CsUCl5 (C2/c) | r²SCAN+U | field gradient Vzz (Cs): -2.56 ×10²¹ V/m² | field gradient's asymmetry (Cs): 0.10 | quadrupole coupling size (Cs): 0.213 MHz | highest NQR line (Cs): 0.046 MHz
Sr2Ag3In4Ge (P-4m2) | r²SCAN | field gradient Vzz (Sr): 2.38 ×10²¹ V/m² | field gradient's asymmetry (Sr): 0.94 | quadrupole coupling size (Sr): 17.6 MHz | highest NQR line (Sr): 2.71 MHz | field gradient Vzz (Ge): -6.35 ×10²¹ V/m² | field gradient's asymmetry (Ge): 0.00
LaCeH2Cl4 (P-6m2) | r²SCAN+rVV10 | field gradient Vzz (La): 11.6 ×10²¹ V/m² | field gradient's asymmetry (La): 0.01 | quadrupole coupling size (La): 57.8 MHz | highest NQR line (La): 12.4 MHz
Zr4SbN2S (P-6m2) | r²SCAN | field gradient Vzz (Sb): -12.3 ×10²¹ V/m² | field gradient's asymmetry (Sb): 0.00 | quadrupole coupling size (Sb): 162 MHz | highest NQR line (Sb): 48.5 MHz | field gradient Vzz (N): -0.09 ×10²¹ V/m² | field gradient's asymmetry (N): 0.00
BaMg3Ga (P21/m) | r²SCAN | field gradient Vzz (Ba): 8.45 ×10²¹ V/m² | field gradient's asymmetry (Ba): 0.43 | quadrupole coupling size (Ba): 48.2 MHz | highest NQR line (Ba): 24.9 MHz | field gradient Vzz (Ga): -2.65 ×10²¹ V/m² | field gradient's asymmetry (Ga): 0.77
Cu4Al3 (R-3) | r²SCAN | field gradient Vzz (Al): 0.13 ×10²¹ V/m² | field gradient's asymmetry (Al): 0.12 | quadrupole coupling size (Al): 0.476 MHz | highest NQR line (Al): 0.143 MHz
Rb3La2UTe6 (C2/m) | r²SCAN+rVV10 | field gradient Vzz (La): 1.92 ×10²¹ V/m² | field gradient's asymmetry (La): 0.02 | quadrupole coupling size (La): 9.56 MHz | highest NQR line (La): 2.05 MHz
C10H16CoO10 (P-1) | r²SCAN+U+rVV10 | field gradient Vzz (Co): 10.8 ×10²¹ V/m² | field gradient's asymmetry (Co): 0.49 | quadrupole coupling size (Co): 109 MHz | highest NQR line (Co): 22.8 MHz